Simulation summary

ordered Hg₀.₅Zn₀.₅Se₀.₅Te₀.₅ [R3m] was studied in BEEF-vdW, where its volume of the conventional unit cell (hexagonal axes, 24 atoms) equals 744.4 Å³.